{"formula": "TlHBr", "sg": "Immm", "xc": "r²SCAN+rVV10", "energy above the convex hull [meV/atom]": 51, "cohesive energy E_c [eV atom⁻¹]": 2.64, "ρ_calc [g/cm³]": 5.81, "energy of formation including the spin-orbit interaction [eV atom⁻¹]": -0.531}
{"formula": "CaB2C2", "sg": "I4/mcm", "xc": "r²SCAN with spin–orbit coupling", "remark": "The undoped crystal's own electrons and holes change the coefficient by 10 μV/K or more up to 10¹⁸ per cm³ at 600 K and up to 10¹⁹ at 900 K, and the second set's often at heavier doping and lower temperature too. Those values hang on the gap, and on giving electrons and holes the same relaxation time. r2SCAN usually makes a gap too narrow. HSE06 gives these bands a gap of 0.98 eV", "undoped electrical conductivity over relaxation time along the a axis at 600 K [×10¹⁸ per Ω m s]": 0.020, "undoped electrical conductivity over relaxation time along the a axis at 900 K [×10¹⁸ per Ω m s]": 0.34, "relaxation-time-normalized electrical conductivity of the undoped crystal parallel to the c axis at 600 K [×10¹⁸ per Ω m s]": 0.014, "relaxation-time-normalized electrical conductivity of the undoped crystal parallel to the c axis at 900 K [×10¹⁸ per Ω m s]": 0.24}